Computed values

- monoclinic CsScInTe3 (cesium scandium indium telluride) (space group P2_1/m): r2SCAN+rVV10 V/N 37 Å^3/atom
- tetragonal Al2GeO (space group I-42d): SevenNet-l3i5 (machine-learned potential) V/N 14 Å^3/atom
- rhombohedral CsPuSe2 (cesium plutonium selenide) (space group R-3m): r2SCAN+rVV10 energy above hull (E_hull) 0.0 meV atom⁻¹, atomisation energy per atom 4.30 eV atom⁻¹, crystallographic density Dx 6.58 g/cm³, formation energy E_f calculated with spin–orbit coupling (SOC) -1.810 eV atom⁻¹
- rhombohedral GeSb2Te4(0001)/hexagonal BN(0001) heterointerface: r2SCAN+rVV10 with HSE06 band edges VBM of the film relative to the substrate 2.12 eV
- KTlCr2O8 (space group P-3): r2SCAN shifted to the HSE06 gap n∞ 2.06, electronic dielectric constant 4.26, RI at 589 nm 2.16, birefringence Δn at long wavelengths 0.051, optical birefringence at 589 nm 0.055, Abbe number 14
- monoclinic C8H12CdN10O2 (space group Cc): r2SCAN+rVV10 mean atoms-in-molecules (AIM) basin volume for Cd 15.2 Å3, mean atoms-in-molecules (AIM) basin volume for C 7.5 Å3, mean atoms-in-molecules (AIM) basin volume for O 17.5 Å3, mean atoms-in-molecules (AIM) basin volume for N 13.4 Å3, mean atoms-in-molecules (AIM) basin volume for H 6.4 Å3
- tetragonal Ca3LaTe4 (calcium lanthanum telluride) (space group I4/mmm): r2SCAN+rVV10 ħω_p 2.96 eV, vF,rms 6.17 ×10⁵ m/s, bulk resistivity × electron mean free path 35.0 ×10⁻¹⁶ Ω m², ħω_p,min 2.67 eV, maximum plasma frequency 3.09 eV, best-axis ρλ 32.2 ×10⁻¹⁶ Ω m²
- monoclinic GaSc2In2N5 (gallium scandium indium nitride) (space group C2/m): r²SCAN mean distance between the gallium site and the 6 closest atoms 2.200 Å
- tetragonal AgHg2InTe4 (silver mercury indium telluride) (space group P-42m), (001)-oriented surface: r2SCAN+rVV10 γ_surf 0.2 J/m^2
- cubic CdS(110)/tetragonal BaTiO3(110) heterointerface, lattice match 2: r2SCAN+rVV10 with HSE06 band edges VBM of the film relative to the substrate 1.28 eV, CBM of the film relative to the substrate 0.103 eV
- Mg3W3Si4O10S6F2 (space group Cm), temperature: 300: r2SCAN+rVV10 κL (avg., isotopically pure, 300 K, r2SCAN-BTE) 51.80 W/(m·K), proportion of heat-carrying phonon scattering due to four-phonon interactions in an r2SCAN BTE calculation at room temperature 6.5 %, phonon mean-free-path at a normalised accumulated thermal conductivity of 0.5 at room temperature (Peierls–Boltzmann equation, r²SCAN) 196.0 nm
- Sc4NbCo5 (space group P4/mmm): r²SCAN lattice parameter a 3.119 Å, cell parameter along the c axis 15.77 Å, crystallographic density Dx 6.138 g/cm³, ⟨dNN⟩ 2.673 Å, smallest interatomic separation 2.626 Å
- Na3HgF7 (space group P1): r2SCAN, harmonic minimum optical phonon frequency at q = 0 (r2SCAN, imaginary given as negative) 69 1/cm, r2SCAN maximum zone-center phonon frequency without the nonanalytic correction 464 1/cm, r2SCAN frequency of the softest cell-doubling mode (imaginary shown as negative) 10 1/cm, largest-magnitude imaginary frequency in the r2SCAN phonon spectrum (shown as negative, 0 if none) 0 1/cm, maximum phonon energy ħω_max (r²SCAN) 487 1/cm, average phonon frequency (r2SCAN) 212 1/cm
- hexagonal ZnMoN2 (zinc molybdenum nitride) (space group P6_3mc): r²SCAN Vzz at the Zn nucleus -11.9 ×10²¹ V/m², quadrupole asymmetry parameter for zinc 0.00, magnitude of the Zn quadrupole coupling constant 35.2 MHz, highest NQR transition frequency for Zn 10.6 MHz, Vzz at the Mo nucleus -4.02 ×10²¹ V/m², quadrupole asymmetry parameter for molybdenum 0.00
- tetragonal TaSi (tantalum silicide) (space group I4_1md): PBEsol+SOC (remark: doubtful: it includes the strain energy of another functional's geometry) formation energy per atom -0.2 eV atom⁻¹
- HfS3 (space group P21/m): HSE06 electronic dielectric constant 6.36, refractive index (RI) 2.52, refractive index anisotropy (Δn) 0.444, below-bandgap Fresnel reflectance 0.187, electronic polarizability 12.5 Å³ per formula unit
- Rh2Cm2O7 (space group Fd-3m): r²SCAN unscreened plasma energy of the conduction electrons 1.53 eV, fraction of incident sunlight absorbed by an opaque specimen 73 %, light transmittance τv of a 10 nm layer 80 %, mean ε2 over 800–2500 nm (interband only, no Drude term) 7.7
- orthorhombic Ti-Ta-Nb-Al compound TiTaNbAl9 (space group Fmm2): HSE06 formation energy per atom -0.5 eV atom⁻¹
- orthorhombic ZrIBr2 (space group Ama2): rVV10 density of electronic states g(E) within roughly 0.4 eV on either side of the Fermi level 0.638 states/eV per atom
- monoclinic BaZnGaF7 (barium zinc gallium fluoride) (space group P2_1/c), F-site O, 4e (0.02, 0.52, 0.73), under optimal growth conditions for forming this defect: r2SCAN with HSE06 band edges defect formation energy at mid-gap 1.42 eV
- monoclinic Ti4Ge3Si (space group P2_1/m): r²SCAN plasma frequency 2.0 eV, Fermi-surface rms of the electron group velocity 0.35 ×10⁶ m/s, logarithmic average phonon frequency ω_log 24 meV, coupling-weighted RMS phonon energy 28 meV, electron-phonon coupling constant λ times mean square phonon energy 90 meV², λ-weighted median phonon energy 26 meV
- triclinic BeAl2SiO6 (space group P-1): TASK computed difference between the minimum direct gap and the fundamental gap with the TASK functional 0.24 eV
- YSbAt6 (space group C2): r2SCAN+rVV10 average partial charge on yttrium by Bader partitioning 1.89 e, average partial charge on antimony by Bader partitioning 0.83 e, average partial charge on astatine by Bader partitioning -0.45 e
- orthorhombic RbSrCrF6 (rubidium strontium chromium fluoride) (space group Imma): HSE06 computed minimum vertical gap between the valence and conduction bands 4.83 eV